compound	space group	case	theory	third-order anharmonic force in classically sampled thermal configurations as a percent of the harmonic force	4ph percentage of the scattering rate of heat-carrying modes	wave-like tunneling share of κL in percent
MgHgSn2P4	I-4	at 300 K	r²SCAN+rVV10	18	21	1